First-principles data

Stillinger-Weber (force field) predicts that Cd$_3$HgTe$_4$ (Amm2, no. 38) has a unit cell volume of 542.6 Å³ and a number of formula units Z of 2. r²SCAN predicts that MnS (P3m1, no. 156) has a conventional cell volume of 213.4 Å³ and a number of formula units Z of 5. GGA-PBEsol predicts that La$_4$Cu$_8$Ge$_2$SbP$_5$ (Fmm2, no. 42) has a conventional cell volume (80 atoms) of 1367 Å³ and a volume per atom of 17.09 Å³. PET-OMat-S (machine-learned potential) predicts that IrAgCd$_4$Al$_2$ (R3m, no. 160) has a unit cell volume (hexagonal axes) of 492.2 Å³ and a number of atoms in the cell of 24. r²SCAN predicts that WCo$_2$Cu (I4/mmm, no. 139) has a cell volume V (8 atoms) of 93.48 Å³. r²SCAN predicts that Mn2Hf(CN2)N2 (P2/c) has a conventional cell volume of 180.0 Å³ and a number of formula units Z of 2. r²SCAN predicts that Mg2PdCu (Fm-3m) has a conventional cell volume of 247.8 Å³ and a number of formula units Z of 4. PET-OMat-S (machine-learned potential) predicts that VNb$_2$CN$_2$ (Amm2, no. 38) has a unit cell volume of 126.0 Å³, a number of formula units Z of 2 and a volume per atom of 10.50 Å³.